Calculated properties

According to BLYP, orthorhombic Au$_{4}$In$_{2}$SnSb (No. 25) has a cell volume (8 atoms) of 200.3 Å³.
At the r²SCAN0 level, monoclinic SnSi$_{23}$O$_{48}$ (No. 12) shows a cell volume V of 1122 Å³, a number of formula units Z of 2 and a volume per atom of 7.790 Å³.
At the r²SCAN level, orthorhombic Sr$_{21}$La$_{6}$O$_{26}$ (No. 71) shows a unit cell volume (106 atoms) of 1860 Å³.
According to r²SCAN, cubic Sr$_{6}$MgCu$_{22}$ (No. 225) has a cell volume V (116 atoms) of 2017 Å³ and a volume per atom of 17.39 Å³.
According to HSE12, tetragonal TaVCo (No. 125) has a volume of the conventional unit cell (24 atoms) of 330.0 Å³.
According to GGA-PBE, IrPtGe2 (Pmc21) has a cell volume of 130.6 Å³ and a number of formula units Z of 2.
At the r²SCAN level, BaIn (Cmcm) shows a volume of the unit cell of 583.8 Å³ and a number of atoms in the cell of 16.
According to PET-OMat-S+D3(BJ) (machine-learned potential), monoclinic CuInF$_{4}$ (No. 12) has a volume of the conventional unit cell of 172.8 Å³ and a number of atoms in the cell of 12.